{"compound": "TaIrCo4", "space_group": "F-43m", "method": "DFT (r2SCAN)", "remark": "doubtful", "volume of the unit cell (Z = 4) [Å³]": 295.7, "volume per atom [Å³]": 12.32}
{"compound": "Y2Ta2O5N2", "space_group": "No. 141", "method": "DFT (r2SCAN)", "unit cell volume (44 atoms) [Å³]": 555.3}
{"compound": "manganese arsenide", "space_group": "No. 194", "method": "DFT (r2SCAN)", "cell volume [Å³]": 85.68, "number of atoms in the cell": 4, "volume per atom [Å³]": 21.42}
{"compound": "GaBP2", "space_group": "No. 156", "method": "PET-OMat-S (machine-learned potential)", "cell volume (Z = 1) [Å³]": 64.08, "volume per atom [Å³]": 16.02}
{"compound": "PtAl", "space_group": "No. 156", "method": "DFT (r2SCAN)", "unit cell volume (Z = 3) [Å³]": 90.90}
{"compound": "anatase hafnium oxide", "method": "DFT-PBEsol", "conventional cell volume [Å³]": 165.1, "number of atoms in the cell": 12, "volume per atom [Å³]": 13.76}
{"compound": "sodium bifluoride", "space_group": "No. 58", "method": "DFT (r2SCAN)", "unit cell volume [Å³]": 87.12, "number of atoms in the cell": 8}
{"compound": "Sn4GeSi3", "space_group": "P3m1", "method": "DFT-PBEsol", "volume of the unit cell [Å³]": 215.9, "number of atoms in the cell": 8}
{"compound": "Ti4Mn4Co4SnGe3", "space_group": "No. 215", "method": "MACE-MPA-0 (machine-learned potential)", "unit cell volume (16 atoms) [Å³]": 207.5}
{"compound": "Ir4Cu3Al", "space_group": "No. 139", "method": "OFR2", "unit cell volume [Å³]": 206.6, "number of atoms in the cell": 16}
{"compound": "LaAl2Si2", "space_group": "No. 69", "method": "hybrid DFT (HSE06)", "conventional cell volume [Å³]": 383.3, "number of formula units Z": 4}
{"compound": "SnCdHg2S4", "space_group": "No. 82", "method": "PET-OMAD-S (machine-learned potential)", "unit cell volume [Å³]": 431.4, "number of formula units Z": 2}
{"compound": "La5YP6", "space_group": "No. 12", "method": "r2SCAN+rVV10", "volume of the unit cell (Z = 2) [Å³]": 644.4}
{"compound": "Li12Sc4SO11", "space_group": "Amm2", "method": "DFT-PBEsol", "unit-cell volume (Z = 2) [Å³]": 651.6, "volume per atom [Å³]": 11.64}
{"compound": "cesium borohydride", "space_group": "No. 137", "method": "DFT (r2SCAN)", "volume of the conventional unit cell [Å³]": 197.2, "number of atoms in the cell": 12, "volume per atom [Å³]": 16.43}
{"compound": "antiperovskite Cu3ZnN", "method": "DFT (r2SCAN)", "unit-cell volume (5 atoms) [Å³]": 58.95}